## alpha-Al2O3 (R-3c), Ca on Al's site next to N on O's site
PBE0 results
remark: the host may rearrange around Ca_Al–N_O(+2)
pairing energy (isolated defects minus complex) for (Ca_Al–N_O)⁺² from Ca_Al⁰ + N_O⁺²: 3.10 eV

## AcNi2Ir3 (P6/mmm)
r2SCAN results
Fermi-level DOS including spin-orbit effects: 0.82 per eV per atom

## MgTiGa6 (P4/mmm)
optB86b-vdW results
calculated E_g: 0.0 eV

## WMnPt4 (P4/mmm)
r2SCAN results
calculated E_g: 0.0 eV

## TaVSb4 (Cm)
r2SCAN results
single-crystal elastic constant C11: 223 GPa
single-crystal elastic constant C12: 48.7 GPa
single-crystal elastic constant C13: 31.2 GPa
single-crystal elastic constant C22: 144 GPa
single-crystal elastic constant C23: 56.8 GPa
single-crystal elastic constant C33: 184 GPa

## Sr3Al2HfO8 (P-3m1)
r2SCAN results
Bader volume averaged over Sr sites: 16.9 Å3
Bader volume averaged over Al sites: 3.5 Å3
Bader volume averaged over Hf sites: 9.5 Å3
Bader volume averaged over O sites: 15.8 Å3

## Si2CN4(100) (Aea2)/RuSi(100) (P213) heterojunction
r2SCAN+rVV10 with HSE06 band edges results
valence band discontinuity ΔE_v (positive if higher in Si2CN4): -2.27 eV
conduction band discontinuity ΔE_c (positive if higher in Si2CN4): 2.80 eV

## Ba3Sc2ZrS5O4 (P1)
MACE-MPA-0 (machine-learned potential) results
mean atomic volume: 21 Å³ per atom

## Ba2YSnO6 (Fm-3m)
r2SCAN results
ε″ (interband, 3 eV): 0.35
ε″ (interband, 5 eV): 0.00

## amorphous Sb19As9Te65Se7
r2SCAN+rVV10 results
remark: a learned potential made the glass; its conductivities tend to be high
amorphous limit of thermal conductivity (Cahill–Pohl) at room temperature: 0.23 W/m·K
Cahill-Pohl lower limit to the thermal conductivity at high T: 0.23 W/m·K
v_L: 2.17 km/s
S-wave velocity: 1.15 km/s

## C10H8B2N4F4 (C2/m)
r2SCAN+rVV10 results
single-crystal elastic constant C44: 6.9 GPa
single-crystal elastic constant C55: 6.5 GPa
single-crystal elastic constant C66: 1.2 GPa
single-crystal elastic constant C15: -2.3 GPa
single-crystal elastic constant C25: -0.3 GPa
single-crystal elastic constant C35: -7.0 GPa

## Sr(111)–MoO2(100) (tugarinovite type) interface
r2SCAN+rVV10 results
remark: this method failed its lab check
separation work: 2.20 J/m^2
work of adhesion (capped at twice the metal surface energy): 0.86 J/m^2
Young contact angle θ_Y: 0 °

## TiZrSnSe6 (R3)
rVV10 results
formation energy from the elements: -0.8 eV/atom

## LiGaSi2O6 clinopyroxene (C2/c), P_Si defect, under the most favorable growth conditions for the defect
r2SCAN with HSE06 band edges results
remark: The perfect crystal gains by a distortion that a defect or a carrier set off in another calculation, so it is probably unstable at 0 K, and these numbers are for the undistorted form
defect formation energy at the valence band maximum (q = +1): -3.12 eV
defect formation energy at the valence band maximum (q = 0): 2.35 eV
defect formation energy at the valence band maximum (q = -1): 8.11 eV

## Al7AsSb6 (R3m)
PBEsol results
remark: without LO-TO splitting
ω_max(Γ): 352 1/cm

## Cs4AuHF2 (P2/m)
r2SCAN+rVV10 results
energy above the ground-state hull: 69 meV/atom
cohesion energy: 2.93 eV/atom
ρ_calc: 4.98 g/cm³
E_form (SOC): -1.531 eV/atom

## LaPdGe2 (Cmcm)
MACE-MPA-0 (machine-learned potential) results
ω_max(Γ) of the simulation cell: 221.4 1/cm

## CsZnInCl4 (P21/m)
r2SCAN+rVV10 results
conduction-band effective mass: 0.88 m_e

## ZrRuIrSn (I-4m2)
r2SCAN results
Bader volume averaged over Zr sites: 12.2 Å3
Bader volume averaged over Ru sites: 18.2 Å3
Bader volume averaged over Ir sites: 21.2 Å3
Bader volume averaged over Sn sites: 16.2 Å3

## LaCeS2F2 (P4mm)
HSE06 results
calculated E_g (direct): 2.17 eV

## Ti6NiCu (I4/mmm)
r2SCAN results
formation energy from the elements: -0.1 eV/atom

## Cu2ZnSiTe4(001) (I-42m)/Ga2O3(100) (C2/m) stack
r2SCAN+rVV10 results
ideal work of separation (W_sep): 0.476 J/m^2
d_min (film–substrate): 2.13 Å
interface dipole (ID): 0.260 eV

## IrPtCu2Al4 (P3m1)
PET-OMat-S (machine-learned potential) results
lowest zone-centre optic mode frequency (negative when imaginary): 72.79 1/cm

## Rh2O3(III)-type diindium trioxide
r2SCAN results
electron DOS mass m_de: 0.19 m_e
effective density of states at the conduction band edge at room temperature: 2e+18 cm⁻³
splitting between the lowest and second-lowest conduction bands: 1.31 eV
valence-band hole effective mass: 6.6 m_e
DOS effective mass m*_DOS (holes): 21 m_e
N_v at room temperature: 2.5e+21 cm⁻³

## YTaO4 (P21/c), electrons
r2SCAN with spin–orbit coupling results
Seebeck coefficient at 600 K and a carrier concentration of 1e+18 cm⁻³: -621 μV K⁻¹
Seebeck coefficient at 600 K and a carrier concentration of 1e+19 cm⁻³: -423 μV K⁻¹
Seebeck coefficient at 600 K and a carrier concentration of 1e+20 cm⁻³: -229 μV K⁻¹
Seebeck coefficient at 600 K and a carrier concentration of 1e+21 cm⁻³: -59 μV K⁻¹

## CuFe2InSe4 (I-42m)
r2SCAN results
ratio of bulk modulus to shear modulus: 2.99
compressional wave velocity: 4.06 km/s
shear-wave speed c_s: 1.95 km/s
Debye sound velocity v_D: 2.19 km/s
Θ_D: 228 K
minimum phonon thermal conductivity: 0.54 W/m·K

## C19H16O (Cc)
r2SCAN+rVV10 results
mean atomic volume: 9 Å³ per atom

## SrInBi2 (P4/mmm)
r2SCAN results
mean atomic volume: 31 Å³ per atom

## AgHgAsS3 (Cc)
r2SCAN results
highest longitudinal-optic (LO) polar mode frequency: 372 1/cm

## Mg2MnTiN4 (P2/m)
r2SCAN results
average net Bader charge per Mg atom: 1.72 e
average net Bader charge per Mn atom: 1.66 e
average net Bader charge per Ti atom: 2.09 e
average net Bader charge per N atom: -1.80 e

## Ga7P2As3Sb2 (P1), Cd_Ga defect (site 7 of 7), 1 out of 14
MACE-MPA-0 (machine-learned potential) results
energy of substitution: 0.5 eV

## Hf6MnAsP (P-6), magnetic moments reversed on every other (10-11) plane
optPBE-vdW results
remark: doubtful: it includes the strain energy of another functional's geometry
ΔE vs. FM start: 22.22 meV per Mn atom